Formula; Symmetry; System; lab value; Method; Result
Pd₂BaSb₂; I4/mmm; uniaxial [100] strain of +3.6%; unstrained Pd2BaSb2 (ThCr2Si2 type, I4/mmm): a = 4.725, c = 10.772 Å; DFT (r2SCAN); "c 10.96 Å; ρ 7.768 g/cm3; mean nearest-neighbour (NN) spacing 2.864 Å; shortest Pd nearest-neighbour distance 2.683 Å; d_max from Pd to its first coordination shell 2.733 Å; mean lateral strain ε_lat -0.982 %"
ErTlSe₂; R3̄m; -; -; r2SCAN+SOC; "intrinsic a-axis conductivity normalised by the relaxation time τ at 900 K 0.0023 ×10¹⁸ per Ω m s; intrinsic c-axis conductivity normalised by the relaxation time τ at 900 K 0.0050 ×10¹⁸ per Ω m s"